Calculated properties

crystal, theory, remark, harmonic specific heat at 100 K [J g⁻¹ K⁻¹], harmonic specific heat at 150 K [J g⁻¹ K⁻¹], harmonic specific heat at 200 K [J g⁻¹ K⁻¹], harmonic specific heat at 250 K [J g⁻¹ K⁻¹], harmonic specific heat at 300 K [J g⁻¹ K⁻¹], harmonic specific heat at 400 K [J g⁻¹ K⁻¹]
"a-Ta–Al–Ba–O (22.5 at.% Ta, 5.7 at.% Al, 3.5 at.% Ba and 68.3 at.% O)", r2SCAN+rVV10, a learned potential made the glass, 0.136, 0.198, 0.247, 0.285, 0.314, 0.353